Calculated properties

Ba$_4$MgSi$_2$N$_6$ in Fddd, No. 70, silicon-site aluminum (AlSi) | r2SCAN with HSE06 band edges (remark: further charges may be stable) | acceptor ionization energy (0/-1) 0.60 eV | (0/-1) defect level below the bottom of the conduction band 1.96 eV
W$_{52}$Nb$_{48}$ metallic glass (at.%) | r2SCAN (remark: a learned potential made the glass) | mass density ρ$_m$ 13.314 g/cm^3 | average coordination number Z 12.857 | average distance between bonded atoms 2.948 Å | ΔE$_{form}$ 0.294 eV atom⁻¹